Computed values

TeO2 (space group #2), holes by HSE06 + SOC → maximum PF/τ at 300 K 13 ×10¹⁰ W/(m K² s), maximum PF/τ at 600 K 20 ×10¹⁰ W/(m K² s), maximum PF/τ at 900 K 20 ×10¹⁰ W/(m K² s)
Sn3Se2S2 (space group C2/m), electrons by HSE06 + SOC → maximum PF/τ at 300 K with a Seebeck coefficient of at least 100 μV/K in magnitude 4.4 ×10¹⁰ W/(m K² s), maximum PF/τ at 600 K with a Seebeck coefficient of at least 100 μV/K in magnitude 11 ×10¹⁰ W/(m K² s), maximum PF/τ at 900 K with a Seebeck coefficient of at least 100 μV/K in magnitude 34 ×10¹⁰ W/(m K² s)
karrooite (Ti2MgO5), holes by r2SCAN + SOC → maximum PF/τ at 300 K 29 ×10¹⁰ W/(m K² s), maximum PF/τ at 600 K 45 ×10¹⁰ W/(m K² s), maximum PF/τ at 900 K 51 ×10¹⁰ W/(m K² s)
E-phase NiTiSi, negative charge carriers (e⁻) by r2SCAN + SOC (remark: The undoped crystal's own electrons and holes change the coefficient by 10 μV/K or more up to 10²⁰ per cm³ at 300 K, up to 10²¹ at 600 K and up to 10²¹ at 900 K, and the second set's often at heavier doping and lower temperature too. Those values hang on the overlap, and on giving electrons and holes the same relaxation time. HSE06 gives these bands no gap) → maximum PF/τ at 300 K 6.5 ×10¹⁰ W/(m K² s), maximum PF/τ at 600 K 18 ×10¹⁰ W/(m K² s), maximum PF/τ at 900 K 16 ×10¹⁰ W/(m K² s)
AlAgGeTe4 (space group #82), holes by r2SCAN + SOC (remark: The undoped crystal's own electrons and holes change the coefficient by 10 μV/K or more up to 10¹⁸ per cm³ at 600 K and up to 10¹⁹ at 900 K, and the second set's often at heavier doping and lower temperature too. Those values hang on the gap, and on giving electrons and holes the same relaxation time. r2SCAN usually makes a gap too narrow. HSE06 gives these bands a gap of 0.88 eV) → maximum PF/τ at 300 K 8.2 ×10¹⁰ W/(m K² s), maximum PF/τ at 600 K 24 ×10¹⁰ W/(m K² s), maximum PF/τ at 900 K 37 ×10¹⁰ W/(m K² s)
AuRbBr4 (space group #14), holes by r2SCAN + SOC (remark: The undoped crystal's own electrons and holes change the coefficient by 10 μV/K or more up to 10¹⁸ per cm³ at 900 K, and the second set's often at heavier doping and lower temperature too. Those values hang on the gap, and on giving electrons and holes the same relaxation time. r2SCAN usually makes a gap too narrow; The holes are so heavy that they may hop rather than move in bands, which the calculation assumes) → maximum PF/τ at 300 K 11 ×10¹⁰ W/(m K² s), maximum PF/τ at 600 K 15 ×10¹⁰ W/(m K² s), maximum PF/τ at 900 K 15 ×10¹⁰ W/(m K² s)
ZnS2 (space group Pa-3), electrons by r2SCAN + SOC → maximum PF/τ at 300 K 25 ×10¹⁰ W/(m K² s), maximum PF/τ at 600 K 61 ×10¹⁰ W/(m K² s), maximum PF/τ at 900 K 83 ×10¹⁰ W/(m K² s)
ZrHfO4 (space group #115), negative charge carriers (e⁻) by r2SCAN + SOC → maximum PF/τ at 300 K 13 ×10¹⁰ W/(m K² s), maximum PF/τ at 600 K 34 ×10¹⁰ W/(m K² s), maximum PF/τ at 900 K 49 ×10¹⁰ W/(m K² s)
Sc2SiO4(CO3) (space group P-1), holes by HSE06 + SOC (remark: The holes are so heavy that they may hop rather than move in bands, which the calculation assumes) → maximum PF/τ at 300 K 9.7 ×10¹⁰ W/(m K² s), maximum PF/τ at 600 K 11 ×10¹⁰ W/(m K² s), maximum PF/τ at 900 K 11 ×10¹⁰ W/(m K² s)
Bi2Si2O7 (space group #12), negative charge carriers (e⁻) by r2SCAN + SOC → maximum PF/τ at 300 K 3.9 ×10¹⁰ W/(m K² s), maximum PF/τ at 600 K 11 ×10¹⁰ W/(m K² s), maximum PF/τ at 900 K 18 ×10¹⁰ W/(m K² s)
Sr3GaP3 (space group Cmce), holes by r2SCAN + SOC (remark: The undoped crystal's own electrons and holes change the coefficient by 10 μV/K or more up to 10¹⁸ per cm³ at 900 K, and the second set's often at heavier doping and lower temperature too. Those values hang on the gap, and on giving electrons and holes the same relaxation time. r2SCAN usually makes a gap too narrow. HSE06 gives these bands a gap of 1.37 eV) → maximum PF/τ at 300 K 7.7 ×10¹⁰ W/(m K² s), maximum PF/τ at 600 K 20 ×10¹⁰ W/(m K² s), maximum PF/τ at 900 K 29 ×10¹⁰ W/(m K² s)
CuCaN (space group #131), negative charge carriers (e⁻) by HSE06 + SOC → maximum PF/τ at 300 K 18 ×10¹⁰ W/(m K² s), maximum PF/τ at 600 K 37 ×10¹⁰ W/(m K² s), maximum PF/τ at 900 K 56 ×10¹⁰ W/(m K² s)
SnPbTe2 (space group #160), holes by r2SCAN + SOC (remark: The undoped crystal's own electrons and holes change the coefficient by 10 μV/K or more up to 10¹⁹ per cm³ at 300 K, up to 10²⁰ at 600 K and up to 10²⁰ at 900 K, and the second set's often at heavier doping and lower temperature too. Those values, of which some even have their sign reversed, hang on the gap, and on giving electrons and holes the same relaxation time. r2SCAN usually makes a gap too narrow. HSE06 gives these bands a gap of 0.16 eV) → maximum PF/τ at 300 K with a Seebeck coefficient of at least 100 μV/K in magnitude 9.0 ×10¹⁰ W/(m K² s)
TlBa2O7H7 (space group #15), holes by r2SCAN + SOC (remark: The holes are so heavy that they may hop rather than move in bands, which the calculation assumes) → maximum PF/τ at 300 K 6.0 ×10¹⁰ W/(m K² s), maximum PF/τ at 600 K 5.7 ×10¹⁰ W/(m K² s)
Al2SiO5 (space group #58), negative charge carriers (e⁻) by HSE06 + SOC → maximum PF/τ at 300 K 2.8 ×10¹⁰ W/(m K² s), maximum PF/τ at 600 K 7.8 ×10¹⁰ W/(m K² s), maximum PF/τ at 900 K 14 ×10¹⁰ W/(m K² s)
Cd2OSe (space group #122), negative charge carriers (e⁻) by HSE06 + SOC → maximum PF/τ at 300 K 1.3 ×10¹⁰ W/(m K² s), maximum PF/τ at 600 K 3.6 ×10¹⁰ W/(m K² s), maximum PF/τ at 900 K 6.5 ×10¹⁰ W/(m K² s)
SnS (space group P-1), holes by r2SCAN + SOC (remark: The undoped crystal's own electrons and holes change the coefficient by 10 μV/K or more up to 10¹⁸ per cm³ at 900 K, and the second set's often at heavier doping and lower temperature too. Those values hang on the gap, and on giving electrons and holes the same relaxation time. r2SCAN usually makes a gap too narrow. HSE06 gives these bands a gap of 0.99 eV) → maximum PF/τ at 300 K 7.2 ×10¹⁰ W/(m K² s), maximum PF/τ at 600 K 20 ×10¹⁰ W/(m K² s), maximum PF/τ at 900 K 33 ×10¹⁰ W/(m K² s)
PdTa2Se6 (space group #12), negative charge carriers (e⁻) by r2SCAN + SOC (remark: The undoped crystal's own electrons and holes change the coefficient by 10 μV/K or more up to 10²¹ per cm³ at 300 K, up to 10²¹ at 600 K and up to 10²¹ at 900 K, and the second set's often at heavier doping and lower temperature too. Those values hang on the overlap, and on giving electrons and holes the same relaxation time. r2SCAN can close a real gap) → maximum PF/τ at 300 K 1.1 ×10¹⁰ W/(m K² s), maximum PF/τ at 600 K 1.9 ×10¹⁰ W/(m K² s), maximum PF/τ at 900 K 3.9 ×10¹⁰ W/(m K² s)
orthorhombic perovskite HfCaS3, negative charge carriers (e⁻) by HSE06 + SOC → maximum PF/τ at 300 K 21 ×10¹⁰ W/(m K² s), maximum PF/τ at 600 K 49 ×10¹⁰ W/(m K² s), maximum PF/τ at 900 K 72 ×10¹⁰ W/(m K² s)
Ga2CuAsTe2 (space group #119), holes by r2SCAN + SOC (remark: The undoped crystal's own electrons and holes change the coefficient by 10 μV/K or more up to 10¹⁹ per cm³ at 600 K and up to 10¹⁹ at 900 K, and the second set's often at heavier doping and lower temperature too. Those values, of which some even have their sign reversed, hang on the gap, and on giving electrons and holes the same relaxation time. r2SCAN usually makes a gap too narrow. HSE06 gives these bands a gap of 0.77 eV) → maximum PF/τ at 300 K 7.0 ×10¹⁰ W/(m K² s), maximum PF/τ at 600 K 27 ×10¹⁰ W/(m K² s), maximum PF/τ at 900 K 50 ×10¹⁰ W/(m K² s)
CdHgS2 (space group #115), negative charge carriers (e⁻) by HSE06 + SOC → maximum PF/τ at 300 K 1.3 ×10¹⁰ W/(m K² s), maximum PF/τ at 600 K 3.7 ×10¹⁰ W/(m K² s), maximum PF/τ at 900 K 6.7 ×10¹⁰ W/(m K² s)
CuGa3P2Se2 (space group P-4m2), electrons by r2SCAN + SOC (remark: The undoped crystal's own electrons and holes change the coefficient by 10 μV/K or more up to 10¹⁸ per cm³ at 900 K, and the second set's often at heavier doping and lower temperature too. Those values hang on the gap, and on giving electrons and holes the same relaxation time. r2SCAN usually makes a gap too narrow. HSE06 gives these bands a gap of 1.53 eV) → maximum PF/τ at 300 K 14 ×10¹⁰ W/(m K² s), maximum PF/τ at 600 K 42 ×10¹⁰ W/(m K² s), maximum PF/τ at 900 K 78 ×10¹⁰ W/(m K² s)
Ta2MgN4 (space group #63), negative charge carriers (e⁻) by HSE06 + SOC → maximum PF/τ at 300 K 5.0 ×10¹⁰ W/(m K² s), maximum PF/τ at 600 K 14 ×10¹⁰ W/(m K² s), maximum PF/τ at 900 K 27 ×10¹⁰ W/(m K² s)
AlAgSiSe4 (space group #82), holes by HSE06 + SOC → maximum PF/τ at 300 K 19 ×10¹⁰ W/(m K² s), maximum PF/τ at 600 K 39 ×10¹⁰ W/(m K² s), maximum PF/τ at 900 K 47 ×10¹⁰ W/(m K² s)
In2Cu2Se3S (space group #5), holes by r2SCAN + SOC (remark: The undoped crystal's own electrons and holes change the coefficient by 10 μV/K or more up to 10¹⁸ per cm³ at 300 K, up to 10¹⁹ at 600 K and up to 10²⁰ at 900 K, and the second set's often at heavier doping and lower temperature too. Those values, of which some even have their sign reversed, hang on the gap, and on giving electrons and holes the same relaxation time. r2SCAN usually makes a gap too narrow. HSE06 gives these bands a gap of 0.85 eV) → maximum PF/τ at 300 K 16 ×10¹⁰ W/(m K² s), maximum PF/τ at 600 K 43 ×10¹⁰ W/(m K² s), maximum PF/τ at 900 K 64 ×10¹⁰ W/(m K² s)
SnBeAg2Se4 (space group #82), negative charge carriers (e⁻) by HSE06 + SOC → maximum PF/τ at 300 K 2.6 ×10¹⁰ W/(m K² s), maximum PF/τ at 600 K 8.9 ×10¹⁰ W/(m K² s), maximum PF/τ at 900 K 17 ×10¹⁰ W/(m K² s)
Hf2Y2O5S2 (space group #139), negative charge carriers (e⁻) by r2SCAN + SOC → maximum PF/τ at 300 K with a Seebeck coefficient of at least 100 μV/K in magnitude 5.0 ×10¹⁰ W/(m K² s), maximum PF/τ at 600 K with a Seebeck coefficient of at least 100 μV/K in magnitude 13 ×10¹⁰ W/(m K² s)
B20 OsSi, negative charge carriers (e⁻) by r2SCAN + SOC (remark: The undoped crystal's own electrons and holes change the coefficient by 10 μV/K or more up to 10¹⁸ per cm³ at 300 K, up to 10²⁰ at 600 K and up to 10²¹ at 900 K, and the second set's often at heavier doping and lower temperature too. Those values, of which some even have their sign reversed, hang on the gap, and on giving electrons and holes the same relaxation time. HSE06 gives these bands a gap of 0.77 eV) → maximum PF/τ at 300 K 23 ×10¹⁰ W/(m K² s), maximum PF/τ at 600 K 48 ×10¹⁰ W/(m K² s), maximum PF/τ at 900 K 57 ×10¹⁰ W/(m K² s)
Mg2SiO4 (space group #36), holes by HSE06 + SOC → maximum PF/τ at 300 K 26 ×10¹⁰ W/(m K² s), maximum PF/τ at 600 K 39 ×10¹⁰ W/(m K² s), maximum PF/τ at 900 K 45 ×10¹⁰ W/(m K² s)
TiZrBa2N4 (space group #99), negative charge carriers (e⁻) by HSE06 + SOC → maximum PF/τ at 300 K 6.9 ×10¹⁰ W/(m K² s), maximum PF/τ at 600 K 13 ×10¹⁰ W/(m K² s), maximum PF/τ at 900 K 19 ×10¹⁰ W/(m K² s)
LiLa4CuO8 (space group Cmmm), holes by r2SCAN + SOC (remark: The undoped crystal's own electrons and holes change the coefficient by 10 μV/K or more up to 10¹⁹ per cm³ at 900 K, and the second set's often at heavier doping and lower temperature too. Those values hang on the gap, and on giving electrons and holes the same relaxation time. r2SCAN usually makes a gap too narrow. HSE06 gives these bands a gap of 2.64 eV) → maximum PF/τ at 300 K 13 ×10¹⁰ W/(m K² s), maximum PF/τ at 600 K 19 ×10¹⁰ W/(m K² s), maximum PF/τ at 900 K 19 ×10¹⁰ W/(m K² s)
Li5Pt2H9 (space group I4/mcm), electrons by HSE06 + SOC → maximum PF/τ at 300 K 2.9 ×10¹⁰ W/(m K² s), maximum PF/τ at 600 K 8.1 ×10¹⁰ W/(m K² s), maximum PF/τ at 900 K 15 ×10¹⁰ W/(m K² s)